First-principles data

We ran r2SCAN+rVV10 on CoTiW$_2$S$_6$ (P6$_3$) and found that its energy of formation is -0.97 eV per atom.

When Cu$_2$GeSeS$_2$ (Imm2) is calculated with r²SCAN, the colour CIELAB (L*) is 60, the colour CIELAB (a*) is 3, the colour CIELAB (b*) is -2 and the colour CIELAB (C*) is 3.

We ran r2SCAN+rVV10 on the (100) surface of HgIn2Se4 (I-4) and found that its surface energy is 0.53 J/m².

When the junction between Mg$_{0.9375}$Hg$_{0.0625}$S and ZnTe$_{0.0625}$Se$_{0.9375}$ (substrate: GaAs(001)) is calculated with HSE06+SOC, the electron barrier from the first layer into the second is -0.134 eV, the hole barrier from the first layer into the second is -1.495 eV, the calculated first layer's gap is 3.809 eV and the calculated second layer's gap is 2.180 eV.

When WCl$_4$ (P-1) is calculated with r2SCAN+U+rVV10 (remark: without LO-TO splitting), the top optical phonon is 364 cm⁻¹.

We ran r²SCAN on tetragonal NH$_6$PO$_4$ and found that its electron density of states mass is 0.52 m_e, its effective density of conduction states at 300 K is 9.4e+18 per cm³, its distance to the next conduction band is 3.20 eV, its hole mass is 12 m_e, its hole density of states mass is 19 m_e and its effective density of valence states at 300 K is 2.1e+21 per cm³.

When Ga$_6$N$_2$P$_3$As (P3m1) (+2% biaxial strain in the (0001) plane) is calculated with LDA, the volume is 17.7 Å³ per atom.

When high-temperature clinoenstatite (MgSiO3) (C2/c) is calculated with r2SCAN+SOC, the valence spin splitting is 0.00 meV, the valence spin splitting coefficient α is 0.00 eV Å, the conduction spin splitting is 0.00 meV and the conduction spin splitting coefficient α is 0.00 eV Å.

We ran r²SCAN on BaCuAlSi$_2$ (I-4m2) (+0.8% uniaxial strain along [001]) (remark: without LO-TO splitting) and found that its top optical phonon is 342 cm⁻¹.

We ran r2SCAN with HSE06 band edges on a Rh-on-Zn substitution (Rh$_{Zn}$) in wurtzite ZnO and found that its unpaired electrons (charge +3) is 0.00, its unpaired electrons (charge +2) is 1, its unpaired electrons (charge +1) is 2 and its unpaired electrons (charge 0) is 3.

We ran r²SCAN on Cs$_2$Mg(H$_2$P$_2$O$_7$)$_2$·2H$_2$O (P-1) and found that its r2SCAN gap without the coupling is 6.15 eV.

When CrNi$_6$Rh$_2$ (C2/m) is calculated with r²SCAN, the mean Bader charge (Cr) is 0.93 e, the mean Bader charge (Ni) is -0.01 e and the mean Bader charge (Rh) is -0.45 e.

We ran r2SCAN+rVV10 on the (101) surface of ordered In$_{0.75}$Al$_{0.25}$Sb (I-42m) (terminated by a half layer of In over Sb) and found that its surface energy is 0.78 J/m².

We ran revTPSS on ordered AlP$_{0.5}$As$_{0.5}$ (R-3m) (+0.8% biaxial strain in the (0001) plane) and found that its density of states within about 0.2 eV of the Fermi level is 0.315 states/eV per atom, its energy relative to the unstrained cell is 0.991 meV/atom and its mean in-plane stress, positive in tension is 1.128 GPa.

When the B self-interstitial (B$_{i}$) in alpha-LaB$_3$O$_6$ (in the growth that favours it most) is calculated with r2SCAN with HSE06 band edges (remark: further charges may be stable), the formation energy with Fermi level at valence band top (charge +2) is -2.45 eV, the formation energy with Fermi level at valence band top (charge +1) is -0.20 eV, the formation energy with Fermi level at valence band top (charge 0) is 4.80 eV, the formation energy with Fermi level at valence band top (charge -1) is 8.29 eV, the formation energy with Fermi level at valence band top (charge -2) is 14.16 eV and the formation energy with Fermi level at valence band top (charge -3) is 20.24 eV.

We ran r²SCAN on Ga$_2$SiTe (I-42d) (remark: signs depend on the cell's orientation) and found that its second-harmonic coefficient (d14) is -145 pm/V.